When CdCuCl4 [No. 15] is calculated with r2SCAN+U+rVV10, the cell volume V is 545.3 Å³, the number of formula units Z is 4 and the volume per atom is 22.72 Å³.
When face-centered cubic Pd is calculated with DFT (PBEsol), the cell volume V (4 atoms) is 58.09 Å³.
We ran N12 on AlCd2LiSe4 [No. 121] and found that its cell volume V is 409.0 Å³, its number of formula units Z is 2 and its volume per atom is 25.57 Å³.
We ran MACE-MPA-0+D3(BJ) (machine-learned potential) on HfSi2O6 [No. 21] and found that its cell volume V (Z = 2) is 303.9 Å³.
We ran GFN1-xTB (tight binding) on brookite TiO2 and found that its cell volume V (24 atoms) is 230.5 Å³.
We ran r2SCAN+U on Ge3MoO6 [No. 148] and found that its cell volume V (hexagonal axes) is 926.4 Å³ and its number of formula units Z is 6.
We ran SevenNet-0 (machine-learned potential) on InNb6Ti [No. 38] and found that its cell volume V is 298.6 Å³ and its number of formula units Z is 2.
We ran DFT (r2SCAN) on monoclinic Pm2O3 and found that its cell volume V (30 atoms) is 458.7 Å³ and its volume per atom is 15.29 Å³.
When TiPt8 [I4/mmm] is calculated with DFT (r2SCAN), the cell volume V is 272.7 Å³ and the number of formula units Z is 2.
We ran r2SCAN+rVV10 on Rb2PaTiTe6 [Fm-3m] and found that its cell volume V is 1449 Å³ and its number of atoms in the cell is 40.
We ran DFT (PBEsol) on NiPt6Ge [P4/mmm] and found that its cell volume V is 115.8 Å³, its number of formula units Z is 1 and its volume per atom is 14.47 Å³.
We ran PET-OMat-S (machine-learned potential) on Ti2Pt2CoCu3 [Pm] and found that its cell volume V (8 atoms) is 108.5 Å³ and its volume per atom is 13.56 Å³.
When Ga3In2AlAs2Sb4 [No. 21] is calculated with DFT (r2SCAN), the cell volume V (Z = 2) is 558.7 Å³.
We ran PET-MAD-S 1.6 (machine-learned potential) on zincblende HgSe [No. 216] and found that its cell volume V is 238.4 Å³ and its number of atoms in the cell is 8.
We ran MS2 on B2 CsBr and found that its cell volume V (2 atoms) is 81.17 Å³.
We ran optB86b-vdW on PtTe2 [No. 58] and found that its cell volume V is 155.8 Å³ and its number of atoms in the cell is 6.